Simulation summary

r²SCAN gives Zr₃C in Immm, no. 71 an energy above the hull (EAH) of 95 meV per atom, an E_coh per atom of 6.63 eV/atom, a DOS at the Fermi level of 0.79 per eV per atom, a band-structure Sommerfeld coefficient γ_band of 7.48 mJ/(mol K²) and a density ρ of 6.14 g/cc.

PBEsol predicts that Ga2Al2N3P in Cmm2 has a lowest q = 0 optical phonon frequency ν_opt (minus sign if imaginary) of 148.4 cm-1, a linear CTE α_avg (300 K) of 4.439 ppm/K, a Gruneisen gamma at room temperature of 0.848, a heat capacity at constant pressure (300 K) of 148.16 J/(mol K) and a standard entropy at 298.15 K of 135.44 J/(mol K).

r²SCAN+rVV10 gives Y₅CuTe₄ in I4/m, no. 87 an energy above the hull (EAH) of 33 meV per atom, an E_coh per atom of 4.89 eV/atom, a DOS at the Fermi level of 0.32 per eV per atom, a band-structure Sommerfeld coefficient γ_band of 7.5 mJ/(mol K²), a density ρ of 6.03 g/cc and a formation enthalpy with spin-orbit coupling of -1.296 eV/atom.

r²SCAN gives SrAg₂In in Pnma, no. 62 an energy above the hull (EAH) of 41 meV per atom, an E_coh per atom of 2.80 eV/atom, a DOS at the Fermi level of 0.33 per eV per atom, a band-structure Sommerfeld coefficient γ_band of 3.12 mJ/(mol K²) and a density ρ of 6.86 g/cc.

r²SCAN predicts that MgAl₂TeS₆ in C2/c, no. 15 has a S_vib(50 K) of 25 J/(mol K), a S_vib(100 K) of 81 J/(mol K), a S_vib(200 K) of 189 J/(mol K), a S_vib(298 K) of 271 J/(mol K), a S_vib(600 K) of 433 J/(mol K) and a S_vib(1000 K) of 557 J/(mol K).

r²SCAN gives KLi₆TaO₆ in R3̄m, no. 166 a C_v(50 K) of 27 J/(mol K), a C_v(100 K) of 76 J/(mol K), a C_v(200 K) of 185 J/(mol K), a C_v(298 K) of 251 J/(mol K), a C_v(600 K) of 319 J/(mol K) and a C_v(1000 K) of 337 J/(mol K).

PBEsol+DMFT predicts that V₆Ga₂C in I4/mmm, no. 139 has a Sommerfeld constant of 32.013 mJ/(mol K²).

r²SCAN predicts that Eu₂H₅ in I4₁/amd, no. 141 has an energy above the hull (EAH) of 0.0 meV per atom, an E_coh per atom of 2.88 eV/atom, a DOS at the Fermi level of 0.83 per eV per atom, a band-structure Sommerfeld coefficient γ_band of 13.65 mJ/(mol K²) and a density ρ of 6.33 g/cc.